r2SCAN+rVV10 predicts that CuCd$_2$GaTe$_4$ in #82 has a total magnetic moment of 0.00 μB per formula unit.
MS1 predicts that FePb$_4$ in #124 (remark: another spin order may be lower) has a magnetic moment of 2.56 μB per formula unit.
r2SCAN+rVV10 predicts that SrGe(BO$_3$)$_2$ in #148 has a total magnetic moment of 0.00 μB per formula unit.
PBEsol gives huntite-type LaFe$_3$B$_4$O$_{12}$ (remark: not the ground state) a total spin moment of 15.00 μB/formula unit.
r2SCAN predicts that ScCu$_4$Al in #216 has a total magnetic moment of 0.00 μB per formula unit.
r2SCAN predicts that Co$_7$Ge in #225 has a total spin moment of 11.79 μB/formula unit.
PBEsol predicts that LuBiCl6 in C2 has a net magnetic moment of 0.00 μB/formula unit.
r2SCAN predicts that Hf$_5$Re$_3$Hg$_3$ in #107 has a total magnetic moment of 0.00 μB per formula unit.
r2SCAN+rVV10 predicts that WReSSe3 in P3m1 (remark: another spin order may be lower) has a total magnetic moment of 0.93 μB per formula unit.
r2SCAN predicts that Fe$_6$MnCo$_2$ in #148 (remark: another spin order may be lower) has a net magnetic moment of 23.23 μB/formula unit.
LDA predicts that Co$_8$Al$_3$C in #89 (remark: another spin order may be lower) has a total magnetic moment of 7.36 μB/formula unit.
r2SCAN+rVV10 gives chromium sulfide chloride (CrSCl) in #59 a magnetic moment of 3.0 μB/formula unit.